Computed values

CdZnGe2Sb4 in No. 82
functional: DFT (LDA)
min. optical phonon freq. at Γ (imag. as negative): 42.77 cm^-1

In2MnCdF6 in No. 225
functional: DFT-r2SCAN
remark: not the ground state
min. optical phonon freq. at Γ (imag. as negative): -76.61 cm^-1

CaAg6Pb2 in No. 123
functional: DFT-PBEsol
min. optical phonon freq. at Γ (imag. as negative): 47.73 cm^-1

CaOF in C2/m
functional: DFT-PBEsol
min. optical phonon freq. at Γ (imag. as negative): 144.4 cm^-1
one-third of the trace of the high-frequency dielectric tensor: 2.752
static refractive index n(0) averaged over directions: 1.659

VHgBr4 in No. 12
functional: r²SCAN+D3(BJ)
remark: not the ground state
min. optical phonon freq. at Γ (imag. as negative): 46.82 cm^-1

B4PAsSb2 in No. 160, ε_[11-20] = -0.5%, uniaxial
functional: DFT-PBEsol
min. optical phonon freq. at Γ (imag. as negative): 78.64 cm^-1

CsRbTe in No. 129, biaxially strained by +3% in the (001) plane, cell otherwise fixed
functional: PBEsol+D3(BJ)-ATM
min. optical phonon freq. at Γ (imag. as negative): 40.92 cm^-1
one-third of the trace of the high-frequency dielectric tensor: 3.602
static refractive index n(0) averaged over directions: 1.898
extraordinary minus ordinary refractive index: -0.004

Ga3AlAs3Sb in R3m
functional: PET-MAD-S 1.6 (machine-learned potential)
min. optical phonon freq. at Γ (imag. as negative): 45.10 cm^-1
isotropic average of the lattice thermal conductivity tensor at 300 K: 23.35 W m⁻¹ K⁻¹
κ_L (⊥ c, 300 K): 27.45 W m⁻¹ K⁻¹
lattice thermal conductivity parallel to c (300 K): 15.15 W m⁻¹ K⁻¹
mean κ_lat of the monoisotopic crystal at T = 300 K: 23.78 W m⁻¹ K⁻¹

HfTiMoAu in No. 99
functional: MACE-MPA-0 (machine-learned potential)
min. optical phonon freq. at Γ (imag. as negative): 81.77 cm^-1

β-yttrium pyrosilicate in No. 12
functional: DFT-PBEsol
min. optical phonon freq. at Γ (imag. as negative): 110.4 cm^-1
one-third of the trace of the high-frequency dielectric tensor: 3.284
static refractive index n(0) averaged over directions: 1.812
expt.: Y2Si2O7 (phase not stated): refractive index 1.744 (at 589 nm, greatest principal value)

Mn2CoAl in F-43m, +3% biaxial strain in the (110) plane
functional: DFT-PBEsol
remark: doubtful
min. optical phonon freq. at Γ (imag. as negative): 227.8 cm^-1

NbOClBr2 in No. 5, ε_[100] = -2.4%, uniaxial
functional: HSE06+D3(BJ)
min. optical phonon freq. at Γ (imag. as negative): 44.28 cm^-1

CsAg3Se2 in No. 164
functional: PET-MAD-S 1.6 (machine-learned potential)
remark: doubtful: it relaxed to a cell whose proportions differ from the given one's by over 8%
min. optical phonon freq. at Γ (imag. as negative): 47.01 cm^-1

Ba3NiO4 in No. 167, ε_[11-20] = -2.4%, uniaxial
functional: DFT-r2SCAN
min. optical phonon freq. at Γ (imag. as negative): -317.0 cm^-1

NaAgS in No. 129
functional: DFT-PBEsol
min. optical phonon freq. at Γ (imag. as negative): 31.45 cm^-1

NaYAs2O7 in No. 5, +2% [100] uniaxial strain, lateral dimensions fixed
functional: DFT-PBEsol
min. optical phonon freq. at Γ (imag. as negative): -33.65 cm^-1
one-third of the trace of the high-frequency dielectric tensor: 3.109
static refractive index n(0) averaged over directions: 1.763